Q: What does r²SCAN give for La2Pt4GeP3 (P-4m2)?
A: The optical reflectivity R at 450 nm is 45 %, the optical reflectivity R at 550 nm is 44 %, the optical reflectivity R at 633 nm is 43 % and the optical reflectivity R at 650 nm is 43 %.

Q: What does PET-OMat-S (machine-learned potential) give for ordered MgS0.25Se0.75 (Pm-3m, No. 221) (-0.5% uniaxial strain along [001])?
A: The energy relative to the unstrained structure is 0.160 meV per atom and the uniaxial stress (tension positive) is -0.521 GPa.